DFT results

According to DFT-r2SCAN, BaAg2In2 (space group I4/mmm) has an unscreened plasma frequency of 4.23 eV, a root mean square (RMS) electron velocity on the Fermi surface of 6.60 ×10⁵ m/s, a resistivity–mean free path product (ρλ) of 20.8 ×10⁻¹⁶ Ω m², a lowest free-carrier plasma energy of 4.06 eV, a plasma frequency along the direction where it is highest of 4.55 eV and a resistivity × MFP along the best axis of 20.8 ×10⁻¹⁶ Ω m².
According to DFT-r2SCAN, Sr3Rh2Zn4 (space group C2/m) has an ε$_{2}$ at 0.5 eV excluding the intraband (Drude) term of 67, an ε$_{2}$ at 0.75 eV excluding the intraband (Drude) term of 26, an ε$_{2}$ at 1 eV excluding the intraband (Drude) term of 19, an ε$_{2}$ at 1.25 eV excluding the intraband (Drude) term of 17, an ε$_{2}$ at 1.5 eV excluding the intraband (Drude) term of 16 and an ε$_{2}$ at 2 eV excluding the intraband (Drude) term of 13.
According to DFT-HSE06, holes trapped by the film itself in Zn–Sn–O glass (20 at.% Zn, 20 at.% Sn and 60 at.% O) (site-averaged) (remark: this method failed its lab check; a learned potential made the glass) has an effective on-site correlation energy U at charge +1 of -0.40 eV.
At the DFT-r2SCAN level, ThPtIn (space group P-62m) shows an unscreened Drude plasma energy of 2.86 eV, a minimum principal-axis bare plasma energy ħω_p,min of 2.28 eV, an energy of the lowest-lying plasmon of 13.91 eV, an opaque-surface solar absorptance α$_{sol}$ of 45 %, a visible light transmission (VLT) through a 10 nm film of 20 % and a spectral width of the hyperbolic regime of 0.00 eV.
At the DFT-r2SCAN level, Cu$_{3}$Co$_{3}$S$_{8}$ (space group No. 166) shows a Cu 3d contribution to N(E$_{F}$) in states per eV per Cu atom of 0.43, a Co 3d contribution to N(E$_{F}$) in states per eV per Co atom of 0.43 and a S 3p contribution to N(E$_{F}$) in states per eV per S atom of 0.53.
According to DFT-r2SCAN, Sc3Se4 (space group Cmmm) has a real part of the dielectric function at 633 nm of 7.2 and an imaginary part of the dielectric constant at a wavelength of 633 nm of 0.57.
At the r²SCAN+rVV10 level, Sn$_{0.77}$Zn$_{0.13}$W$_{0.1}$O$_{1.97}$ glass (remark: a learned potential made the glass) shows an ε$_{∞}$ of 4.24 and an ε$_{s}$ of 14.5.
At the DFT-r2SCAN level, Mg$_{2}$VO$_{4}$ (space group No. 8) shows a ρ$_{calc}$ of 3.72 g/cc, a formation energy ΔE$_{cp}$ relative to the most competing phases of 124 meV per atom and a cohesive energy of the solid of 5.51 eV per atom. In the lab, Mg2VO4 (spinel, Fd-3m) shows a density of 3.66 g/cm³ (X-ray density).